Crystal	Symmetry	Method	Cell volume V [Å³]	Number of formula units Z
Pd-Ag-Au compound Pd9Ag2Au	P-3m1, no. 164	EAM (force field)	182.5	1